Calculated properties

EAM (force field) run on Cu₅AuAg₂ (Immm, no. 71) finished: cell volume = 452.9 Å³, number of atoms in the cell = 32, volume per atom = 14.15 Å³